Computed values

With r2SCAN+rVV10, we obtain for AuCl (space group P4_2/ncm, No. 138) a volume per atom of 24.3 A^3/atom.
Calculations on Sr2Pt3SnGe4 (space group P-4m2, No. 115) with r2SCAN yield a volume per atom of 20.7 A^3/atom.
Calculations on PbCu16Zn7Si8S32 (space group Cm, No. 8) with r2SCANh yield a volume per atom of 18.3 A^3/atom.
Calculations on Ba4LaBiSe4 (space group I4/m, No. 87) with r2SCAN yield a volume per atom of 36.9 A^3/atom.
With mBEEF, we obtain for TiAu3 (space group Pm-3m) a volume per atom of 17.1 A^3/atom.
With r2SCAN+rVV10, we obtain for CsZr18Si18Te18 (space group I4/mmm, No. 139) a volume per atom of 27.5 A^3/atom.
With PBEsol, we obtain for Ti2CuGe (space group P4/mmm, No. 123) a volume per atom of 14.3 A^3/atom.
With PET-OMAD-S (machine-learned potential), we obtain for CdIn2Se4 (space group I4/m, No. 87) a volume per atom of 28.0 A^3/atom.